First-principles data

CaNb₂O₄ [No. 57], temperature: 300 by Boltzmann equation in PET-MAD, on a structure that the potential relaxed and DFT didn't -> mean lattice thermal conductivity at 300 K by the Boltzmann equation in a learned potential 15.61 W/(m K), lattice thermal conductivity in its best direction at 300 K by the Boltzmann equation in a learned potential 22.13 W/(m K), lattice thermal conductivity in its worst direction at 300 K by the Boltzmann equation in a learned potential 6.84 W/(m K), ratio of the best direction's lattice thermal conductivity to the worst's at 300 K by the Boltzmann equation in a learned potential 3.23, mean lattice thermal conductivity with one isotope of each element at 300 K by the Boltzmann equation in a learned potential 15.77 W/(m K), mean width of the phonons, as a share of their frequency, at 300 K by the Boltzmann equation in a learned potential 0.66 %
Os₂P₂Th [No. 62], temperature: 300 by Boltzmann equation in PET-OMat, on a structure that the potential relaxed and DFT didn't -> mean lattice thermal conductivity at 300 K by the Boltzmann equation in a learned potential 7.63 W/(m K), lattice thermal conductivity in its best direction at 300 K by the Boltzmann equation in a learned potential 9.34 W/(m K), lattice thermal conductivity in its worst direction at 300 K by the Boltzmann equation in a learned potential 6.33 W/(m K), ratio of the best direction's lattice thermal conductivity to the worst's at 300 K by the Boltzmann equation in a learned potential 1.47, mean lattice thermal conductivity with one isotope of each element at 300 K by the Boltzmann equation in a learned potential 7.71 W/(m K), mean width of the phonons, as a share of their frequency, at 300 K by the Boltzmann equation in a learned potential 0.72 %
Nd₂NiO₆Si [No. 148], temperature: 300 by Boltzmann equation in PET-OMat, on a structure that the potential relaxed and DFT didn't -> mean lattice thermal conductivity at 300 K by the Boltzmann equation in a learned potential 2.24 W/(m K), lattice thermal conductivity in its best direction at 300 K by the Boltzmann equation in a learned potential 2.38 W/(m K), lattice thermal conductivity in its worst direction at 300 K by the Boltzmann equation in a learned potential 2.17 W/(m K), ratio of the best direction's lattice thermal conductivity to the worst's at 300 K by the Boltzmann equation in a learned potential 1.10, mean lattice thermal conductivity with one isotope of each element at 300 K by the Boltzmann equation in a learned potential 2.25 W/(m K), mean width of the phonons, as a share of their frequency, at 300 K by the Boltzmann equation in a learned potential 4.25 %
AlAsO₄ [No. 109], temperature: 300 by Boltzmann equation in PET-MAD, on a structure that the potential relaxed and DFT didn't -> mean lattice thermal conductivity at 300 K by the Boltzmann equation in a learned potential 26.77 W/(m K), lattice thermal conductivity in its best direction at 300 K by the Boltzmann equation in a learned potential 31.33 W/(m K), lattice thermal conductivity in its worst direction at 300 K by the Boltzmann equation in a learned potential 24.49 W/(m K), ratio of the best direction's lattice thermal conductivity to the worst's at 300 K by the Boltzmann equation in a learned potential 1.28, mean lattice thermal conductivity with one isotope of each element at 300 K by the Boltzmann equation in a learned potential 26.80 W/(m K), mean width of the phonons, as a share of their frequency, at 300 K by the Boltzmann equation in a learned potential 0.86 %
MgHgTe2 [R3m], temperature: 300 by Boltzmann equation in PET-MAD, on a structure that the potential relaxed and DFT didn't -> mean lattice thermal conductivity at 300 K by the Boltzmann equation in a learned potential 2.41 W/(m K), lattice thermal conductivity in its best direction at 300 K by the Boltzmann equation in a learned potential 2.59 W/(m K), lattice thermal conductivity in its worst direction at 300 K by the Boltzmann equation in a learned potential 2.04 W/(m K), ratio of the best direction's lattice thermal conductivity to the worst's at 300 K by the Boltzmann equation in a learned potential 1.27, mean lattice thermal conductivity with one isotope of each element at 300 K by the Boltzmann equation in a learned potential 2.43 W/(m K), mean width of the phonons, as a share of their frequency, at 300 K by the Boltzmann equation in a learned potential 3.78 %
As₆BeZn₈ [No. 35], temperature: 300 by Boltzmann equation in PET-MAD, on a structure that the potential relaxed and DFT didn't -> mean lattice thermal conductivity at 300 K by the Boltzmann equation in a learned potential 1.22 W/(m K), mean lattice thermal conductivity with one isotope of each element at 300 K by the Boltzmann equation in a learned potential 1.23 W/(m K), mean width of the phonons, as a share of their frequency, at 300 K by the Boltzmann equation in a learned potential 6.44 %, share of the lattice thermal conductivity that is tunnelling between modes at 300 K by the Boltzmann equation in a learned potential 29.07 %, share of the heat-carrying phonons' scattering that is by four-phonon collisions at 300 K by the Boltzmann equation in a learned potential 9.9 %, free path beyond which half of the heat is carried at 300 K by the Boltzmann equation in a learned potential 15.9 nm
Ca2LaInTe4 [I4/mmm], temperature: 300 by Boltzmann equation in PET-MAD, on a structure that the potential relaxed and DFT didn't -> mean lattice thermal conductivity at 300 K by the Boltzmann equation in a learned potential 2.91 W/(m K), lattice thermal conductivity in its best direction at 300 K by the Boltzmann equation in a learned potential 3.20 W/(m K), lattice thermal conductivity in its worst direction at 300 K by the Boltzmann equation in a learned potential 2.32 W/(m K), ratio of the best direction's lattice thermal conductivity to the worst's at 300 K by the Boltzmann equation in a learned potential 1.38, mean lattice thermal conductivity with one isotope of each element at 300 K by the Boltzmann equation in a learned potential 2.93 W/(m K), mean width of the phonons, as a share of their frequency, at 300 K by the Boltzmann equation in a learned potential 2.68 %
Ga₅InN₆ [No. 157], temperature: 300 by Boltzmann equation in PET-MAD, on a structure that the potential relaxed and DFT didn't -> mean lattice thermal conductivity at 300 K by the Boltzmann equation in a learned potential 83.20 W/(m K), lattice thermal conductivity in its best direction at 300 K by the Boltzmann equation in a learned potential 89.16 W/(m K), lattice thermal conductivity in its worst direction at 300 K by the Boltzmann equation in a learned potential 80.22 W/(m K), ratio of the best direction's lattice thermal conductivity to the worst's at 300 K by the Boltzmann equation in a learned potential 1.11, mean lattice thermal conductivity with one isotope of each element at 300 K by the Boltzmann equation in a learned potential 92.04 W/(m K), mean width of the phonons, as a share of their frequency, at 300 K by the Boltzmann equation in a learned potential 0.25 %